r2SCAN meta-GGA run on Ni3Ge0.75Ga0.25 (Pm-3m), random alloy finished: mean nearest neighbour distances (Ni–Ge) = 2.50 Å, mean nearest neighbour distances (Ni–Ga) = 2.50 Å
r2SCAN meta-GGA run on Sc0.5Co0.5Pt3 (Pm-3m, No. 221), random alloy finished: mean nearest neighbour distances (Co–Pt) = 2.76 Å, mean nearest neighbour distances (Sc–Pt) = 2.80 Å
r2SCAN meta-GGA run on Ag0.492Al0.508 (Fm-3m), random alloy finished: mean nearest neighbour distances (Ag–Ag) = 2.91 Å, mean nearest neighbour distances (Ag–Al) = 2.82 Å, mean nearest neighbour distances (Al–Al) = 2.86 Å
r2SCAN meta-GGA run on Y0.75Gd0.25VO4 (I4_1/amd, No. 141), random alloy finished: mean nearest neighbour distances (Gd–O) = 2.40 Å, mean nearest neighbour distances (Y–O) = 2.37 Å
r²SCAN+rVV10 run on CdGe0.5Si0.5As2 (I-42d), random alloy finished: mean nearest neighbour distances (Ge–As) = 2.43 Å, mean nearest neighbour distances (Si–As) = 2.36 Å
r2SCAN meta-GGA run on Ga0.625V0.375N (P63mc), random alloy finished: mean nearest neighbour distances (Ga–N) = 1.95 Å, mean nearest neighbour distances (V–N) = 1.98 Å
r2SCAN meta-GGA run on Cu2ZnSi0.625Ge0.375S4 (Pmn2_1, No. 31), random alloy finished: mean nearest neighbour distances (Si–S) = 2.15 Å, mean nearest neighbour distances (Ge–S) = 2.24 Å
r2SCAN meta-GGA run on Cu3As0.625Sb0.375Se4 (I-42m, No. 121), random alloy finished: mean nearest neighbour distances (As–Se) = 2.47 Å, mean nearest neighbour distances (Sb–Se) = 2.59 Å
r2SCAN meta-GGA run on Y0.767Sc0.233S (Fm-3m, No. 225), random alloy finished: mean nearest neighbour distances (Sc–S) = 2.67 Å, mean nearest neighbour distances (Y–S) = 2.75 Å
r2SCAN meta-GGA run on BaSn0.095Zr0.905O3 (Pm-3m, No. 221), random alloy finished: mean nearest neighbour distances (Zr–O) = 2.10 Å, mean nearest neighbour distances (Sn–O) = 2.08 Å
r2SCAN meta-GGA run on Ca0.631Ba0.369O (Fm-3m, No. 225), random alloy finished: mean nearest neighbour distances (Ba–O) = 2.68 Å, mean nearest neighbour distances (Ca–O) = 2.49 Å
r²SCAN+rVV10 run on W0.143Sn0.857S2 (P-3m1, No. 164), random alloy finished: mean nearest neighbour distances (Sn–S) = 2.58 Å, mean nearest neighbour distances (W–S) = 2.45 Å
r2SCAN meta-GGA run on GaN0.031P0.969 (F-43m, No. 216), random alloy finished: mean nearest neighbour distances (Ga–P) = 2.36 Å, mean nearest neighbour distances (Ga–N) = 2.05 Å
r2SCAN meta-GGA run on Nb0.75Zr2.25Zn3N (Fd-3m, No. 227), random alloy finished: mean nearest neighbour distances (Zr–N) = 2.25 Å, mean nearest neighbour distances (Nb–N) = 2.19 Å
r²SCAN+rVV10 run on Mg0.509Hg0.491S (F-43m, No. 216), random alloy finished: mean nearest neighbour distances (Hg–S) = 2.55 Å, mean nearest neighbour distances (Mg–S) = 2.44 Å
r2SCAN meta-GGA run on Nb0.75Gd0.25B2 (P6/mmm), random alloy finished: mean nearest neighbour distances (Nb–B) = 2.50 Å, mean nearest neighbour distances (Gd–B) = 2.55 Å